Ga2SnS4 (Cccm)
functional: r2SCAN meta-GGA
formation energy relative to the convex hull: 49 meV/atom
cohesive energy of the solid: 3.65 eV atom⁻¹
mass density: 4.01 g/cm3
formation energy E_f calculated with spin–orbit coupling (SOC): -0.684 eV atom⁻¹

CuScW2O8 (C2/c, monoclinic)
functional: r2SCAN meta-GGA
Sc quadrupolar coupling constant CQ (absolute value): 10.5 MHz
Sc NQR frequency ν_NQR (highest line): 2.19 MHz
Vzz(W): 18.7 ×10²¹ V/m²
EFG asymmetry parameter η at the W site: 0.37

Ta4Nb4MnFe (Cmmm), +2.4% uniaxial strain along [010]
functional: r²SCAN+SOC
atomic volume: 16.5 Å³/atom

V2Ru5Si (Pbam, orthorhombic)
functional: r2SCAN meta-GGA
C_abs/V of a small sphere in water (400–700 nm): 6.2 μm²/μm³
C_abs/V of a small sphere in water (700–1350 nm): 2.0 μm²/μm³